Computed values

SrAgNbO<sub>4</sub> (Imma) | DFT (r2SCAN) | unit-cell volume 854.0 Å³ | number of atoms in the cell 56
ordered Si<sub>0.125</sub>Ge<sub>0.875</sub> (Amm2) | GFN1-xTB (tight binding) | unit cell volume (16 atoms) 402.5 Å³
Mn<sub>6</sub>NiRh<sub>5</sub> (Immm) | DFT (r2SCAN) | unit cell volume (Z = 2) 327.1 Å³
GeSc2Te4 (I-4) | DFT (r2SCAN) | conventional cell volume (14 atoms) 524.9 Å³
CuGa<sub>2</sub>I<sub>7</sub> (P1) | r2SCAN+rVV10 | unit cell volume (10 atoms) 369.7 Å³
quartz (silica) (P3<sub>2</sub>21) | non-SCC DFTB (tight binding) | cell volume V 110.7 Å³ | number of atoms in the cell 9
K<sub>2</sub>Ba<sub>2</sub>BiSb (P-4m2) | DFT-PBEsol | cell volume 551.2 Å³ | number of atoms in the cell 12
YNi4Sn (Cmmm) | hybrid DFT (HSE06) | unit-cell volume (12 atoms) 180.4 Å³
orthorhombic silicon disulfide | PET-OMat-S+D3(BJ) (machine-learned potential) | volume of the unit cell 285.4 Å³ | number of atoms in the cell 12
wurtzite cadmium selenide (P6<sub>3</sub>mc) | BEEF-vdW | volume of the unit cell (4 atoms) 122.4 Å³
Y14Cu2P6S7 (R-3m) | DFT (r2SCAN) | volume of the conventional unit cell (hexagonal axes) 1890 Å³ | number of atoms in the cell 87
PtSe2Te2V (P3m1) | r2SCAN+D3(BJ) | unit-cell volume 139.6 Å³ | number of formula units Z 1
ordered AgIn<sub>0.5</sub>Al<sub>0.5</sub>Se<sub>2</sub> (Aem2) | DFT-PBEsol | unit cell volume 825.7 Å³ | number of atoms in the cell 32 | volume per atom 25.80 Å³
NbW<sub>3</sub>O<sub>8</sub> (R3m) | rVV10 | unit cell volume (hexagonal axes) 428.7 Å³ | number of formula units Z 3
TiHfCN (P4/mmm) | MACE-MPA-0 (machine-learned potential) | volume of the conventional unit cell 44.26 Å³ | number of formula units Z 1
LaCoSiN (P4/nmm) | DFT (r2SCAN) | unit cell volume 120.3 Å³ | number of formula units Z 2
Fe2PtPd (Pmmm) | MACE-MPA-0 (machine-learned potential) | unit cell volume 56.30 Å³ | number of atoms in the cell 4
β-brass (CuZn) | PBE+D3 | volume of the unit cell (Z = 1) 24.85 Å³
RbVF<sub>6</sub> (F-43m) | r2SCAN+rVV10 | unit cell volume 582.7 Å³ | number of formula units Z 4 | volume per atom 18.21 Å³
EuMnSbF (Pmmn) | PET-OMat-S (machine-learned potential) (remark: doubtful: it relaxed to a cell whose proportions differ from the given one's by over 8%) | unit cell volume 184.3 Å³ | number of atoms in the cell 8 | volume per atom 23.04 Å³
Ta<sub>12</sub>Sn<sub>3</sub>As (Pmmm) | DFT (r2SCAN) | unit-cell volume 290.1 Å³ | number of atoms in the cell 16 | volume per atom 18.13 Å³
AcNiSi3 (I4mm) | DFT (r2SCAN) | unit cell volume (10 atoms) 179.6 Å³
CaCo<sub>2</sub>Ge<sub>2</sub> (I4/mmm) | DFT (LDA) | cell volume V (10 atoms) 152.2 Å³
Sr2RhGa6 (P-3m1) | DFT (r2SCAN) | unit-cell volume 182.9 Å³ | number of formula units Z 1
AgSe<sub>2</sub>O<sub>5</sub> (C2/c) | r2SCAN+rVV10 | unit-cell volume (32 atoms) 476.5 Å³ | volume per atom 14.89 Å³
CaMg<sub>2</sub>P<sub>2</sub> (P-3m1) | DFT (r2SCAN) | volume of the conventional unit cell (Z = 1) 107.7 Å³
TaMn<sub>4</sub>Pt (F-43m) | MS0 | volume of the conventional unit cell 289.6 Å³ | number of formula units Z 4
Ga<sub>2</sub>Al<sub>5</sub>P<sub>2</sub>As<sub>5</sub> (R3m) | GFN1-xTB (tight binding) | conventional cell volume (hexagonal axes) 929.1 Å³ | number of formula units Z 3 | volume per atom 22.12 Å³
Ga<sub>2</sub>AlP<sub>3</sub> (Imm2) | DFT-PBE | volume of the unit cell 250.5 Å³ | number of formula units Z 2 | volume per atom 20.87 Å³
calcium tungstate (I4<sub>1</sub>/a) | DFT (r2SCAN) | cell volume (24 atoms) 311.5 Å³
MgTa<sub>2</sub>S<sub>4</sub> (Pnnm) | SOGGA | volume of the unit cell (14 atoms) 242.7 Å³
PtBr2 (P21/c) | DFT (r2SCAN) | cell volume V 346.6 Å³ | number of atoms in the cell 12